With optB86b-vdW, we obtain for B2F2O2PbS (Cm) (remark: doubtful: the cell and its end members may not have kept one structure) an energy of mixing from PbB2O3F2 and PbB2S3F2 in the P31m structure of 42.14 meV/atom.